MnFe2Ni9 (P4/mmm) / PBE / cell volume V: 134.7 Å³ / number of atoms in the cell: 12 / volume per atom: 11.22 Å³
TiNb2MoO10 (P2/m) / rev-vdW-DF2 / conventional cell volume (28 atoms): 382.2 Å³
BiInS3 (Pnma) / PBEsol / unit cell volume (20 atoms): 472.0 Å³
InAl2Sb3 (P3m1) / PBEsol / unit cell volume (6 atoms): 186.1 Å³